First-principles data

- Co₂IrBr₈ in P1̄: r²SCAN+U+rVV10 hull distance 24 meV/atom, total DOS at the Fermi energy 0.06 per eV per atom, γ_band 1.5 mJ/(mol K²), mass density 5.49 g/cm3, energy of formation including the spin-orbit interaction -0.490 eV/atom
- Ti₃MgC in Pm3̄m: PET-OMAD-S (machine-learned potential) lowest zone-centre optic mode frequency (negative when imaginary) 215.6 cm-1, mean linear expansion coefficient α at 300 K 7.200 ppm/K, heat-capacity-weighted average of the mode Grüneisen parameters at 300 K 1.294, Cp at 300 K 104.25 J/(mol K), entropy at 298.15 K 108.10 J/(mol K)
- ScAlRh₂ in Immm: PBEsol+DMFT electronic specific-heat coefficient γ 1.180 mJ/(mol K²)
- Rh₂Ga₁₃ in P1̄: r2SCAN hull distance 92 meV/atom, cohesion energy 3.35 eV/atom, total DOS at the Fermi energy 0.23 per eV per atom, γ_band 8.2 mJ/(mol K²), mass density 7.09 g/cm3
- Ba₃SrBiO₆ in R3̄: r2SCAN 50 K vibrational entropy 42 J/(mol K), 100 K vibrational entropy 120 J/(mol K), 200 K vibrational entropy 250 J/(mol K), 298 K vibrational entropy 343 J/(mol K), 600 K vibrational entropy 524 J/(mol K), 1000 K vibrational entropy 661 J/(mol K)
- AlCrTe4 in P2/m: r²SCAN+rVV10 hull distance 106 meV/atom, cohesion energy 3.23 eV/atom, total DOS at the Fermi energy 0.64 per eV per atom, γ_band 9.06 mJ/(mol K²), mass density 6.02 g/cm3, energy of formation including the spin-orbit interaction -0.318 eV/atom
- TiVGaC in P3̄m1: r2SCAN hull distance 9 meV/atom, cohesion energy 5.66 eV/atom, total DOS at the Fermi energy 0.34 per eV per atom, γ_band 3.20 mJ/(mol K²), mass density 5.92 g/cm3
- Tl₃AgMn₂Br₉ in P3̄m1: r²SCAN+U+rVV10 hull distance 51 meV/atom, total DOS at the Fermi energy 0.12 per eV per atom, γ_band 4.1 mJ/(mol K²), mass density 5.86 g/cm3, energy of formation including the spin-orbit interaction -0.884 eV/atom
- TaPd in P4/mmm: PBEsol+DMFT electronic specific-heat coefficient γ 3.522 mJ/(mol K²)
- Ga₂Al₃Sb₅ in Imm2: r2SCAN lowest zone-centre optic mode frequency (negative when imaginary) 52.66 cm-1, mean linear expansion coefficient α at 300 K 4.993 ppm/K, heat-capacity-weighted average of the mode Grüneisen parameters at 300 K 0.627, Cp at 300 K 231.8 J/(mol K), entropy at 298.15 K 347.5 J/(mol K)
- LaPd₂As₂ in Fmmm: PET-OMAD-S (machine-learned potential) mean linear expansion coefficient α at 300 K 18.76 ppm/K, heat-capacity-weighted average of the mode Grüneisen parameters at 300 K 2.880, Cp at 300 K 126.45 J/(mol K), entropy at 298.15 K 213.25 J/(mol K)
- TmAgSe₂ in P2₁2₁2₁: r2SCAN 50 K vibrational entropy 33.2 J/(mol K), 100 K vibrational entropy 78.4 J/(mol K), 200 K vibrational entropy 138.8 J/(mol K), 298 K vibrational entropy 177.2 J/(mol K), 600 K vibrational entropy 245.6 J/(mol K), 1000 K vibrational entropy 296.4 J/(mol K)
- La₅Ir₄Sn₁₀ in P4/mbm: r2SCAN hull distance 12 meV/atom, cohesion energy 5.02 eV/atom, total DOS at the Fermi energy 0.46 per eV per atom, γ_band 20.5 mJ/(mol K²), mass density 9.26 g/cm3, energy of formation including the spin-orbit interaction -0.764 eV/atom
- Y₅SiSe₄ in I4/m: r2SCAN hull distance 0.0 meV/atom, cohesion energy 5.42 eV/atom, total DOS at the Fermi energy 0.39 per eV per atom, γ_band 9.2 mJ/(mol K²), mass density 5.40 g/cm3
- CoIrGaAl in P4mm: r2SCAN hull distance 51 meV/atom, cohesion energy 5.13 eV/atom, total DOS at the Fermi energy 0.24 per eV per atom, γ_band 2.28 mJ/(mol K²), mass density 11.47 g/cm3, energy of formation including the spin-orbit interaction -0.548 eV/atom
- NiPd₆Al in Cmmm: r2SCAN hull distance 54 meV/atom, cohesion energy 4.40 eV/atom, total DOS at the Fermi energy 0.60 per eV per atom, γ_band 11.28 mJ/(mol K²), mass density 10.45 g/cm3
- L21 Ni₂CuSb: PBEsol+DMFT electronic specific-heat coefficient γ 5.368 mJ/(mol K²)
- CaCu in P6₃/mmc: r²SCAN+rVV10 hull distance 13 meV/atom, cohesion energy 3.24 eV/atom, total DOS at the Fermi energy 0.50 per eV per atom, γ_band 2.36 mJ/(mol K²), mass density 3.29 g/cm3 [observed: CaCu (α, Pnma): density = 3.52 g/cm³ (X-ray diffraction)]
- nickel disilicide (NiSi₂) in I4/mcm, keeping the NiAl₂ lattice: PBEsol+DMFT electronic specific-heat coefficient γ 3.249 mJ/(mol K²)
- hexagonal ScRuSi: r²SCAN, quasi-harmonic to first order, at constant pressure, with the electrons' part, if any constant-pressure heat capacity Cp at 300 K computed with the r2SCAN functional 67.2 J/(mol K)
- Sc4NiCu2Al in R-3m: r2SCAN hull distance 22 meV/atom, cohesion energy 4.39 eV/atom, total DOS at the Fermi energy 0.72 per eV per atom, γ_band 13.52 mJ/(mol K²), mass density 4.73 g/cm3
- La₃Pd₃Cu in C2/m: r2SCAN hull distance 33 meV/atom, cohesion energy 4.70 eV/atom, total DOS at the Fermi energy 0.75 per eV per atom, γ_band 12.39 mJ/(mol K²), mass density 7.91 g/cm3
- dhcp Pd in P63/mmc: LDA lowest zone-centre optic mode frequency (negative when imaginary) 56.29 cm-1, mean linear expansion coefficient α at 300 K 9.740 ppm/K, heat-capacity-weighted average of the mode Grüneisen parameters at 300 K 2.260, Cp at 300 K 25.55 J/(mol K), entropy at 298.15 K 35.80 J/(mol K) [observed: Pd (Fm-3m): heat capacity = 25.98 J/(mol K) (298.15 K), standard entropy = 37.57 J/(mol K) (298.15 K); Pd (fcc, Fm-3m): linear thermal expansion coefficient = 11.6 10⁻⁶/K (293 to 373 K), Grüneisen parameter = 2.23 (298 K, from expansion, compressibility and heat capacity)]
- MoCrIr6 in P4/mmm, -4.5% uniaxial strain along [100]: PBEsol+DMFT electronic specific-heat coefficient γ 38.656 mJ/(mol K²)
- amorphous Hf₀.₆₂Mg₀.₁₇Zr₀.₁₅Si₀.₀₆O₁.₅₄₄N₀.₁₉₁: r²SCAN+rVV10 (remark: a learned potential made the glass) vibrational entropy S_vib at 300 K 2.35 k_B per atom, vibrational zero-point energy 70.2 meV/atom
- niobium monoxide (NbO) in Pm3̄m, +1% uniaxial strain parallel to [111]: PBEsol+DMFT electronic specific-heat coefficient γ 2.576 mJ/(mol K²) [observed: unstrained NbO (ordered defect NaCl, Pm-3m): Sommerfeld coefficient = 2.48 mJ/(mol K²)]
- Co₇Ru in I4/mmm: PBEsol+DMFT electronic specific-heat coefficient γ 289.04 mJ/(mol K²)
- CuInNO in Pmc2₁: PBEsol+DMFT electronic specific-heat coefficient γ 4.656 mJ/(mol K²)
- HfTi₂N₂ in Immm: PBEsol+DMFT electronic specific-heat coefficient γ 5.695 mJ/(mol K²)
- AgPt₄Te₈ in F4̄3m: r²SCAN+rVV10 hull distance 59 meV/atom, cohesion energy 4.00 eV/atom, total DOS at the Fermi energy 0.33 per eV per atom, γ_band 10.1 mJ/(mol K²), mass density 8.84 g/cm3, energy of formation including the spin-orbit interaction -0.309 eV/atom
- Sr₄PtN in C2/c: r2SCAN hull distance 108 meV/atom, cohesion energy 3.53 eV/atom, total DOS at the Fermi energy 0.48 per eV per atom, γ_band 6.78 mJ/(mol K²), mass density 5.13 g/cm3, energy of formation including the spin-orbit interaction -0.570 eV/atom
- MgPd₅Te in P4/mmm: r2SCAN hull distance 0.0 meV/atom, cohesion energy 3.96 eV/atom, total DOS at the Fermi energy 0.31 per eV per atom, γ_band 5.11 mJ/(mol K²), mass density 9.56 g/cm3, energy of formation including the spin-orbit interaction -0.456 eV/atom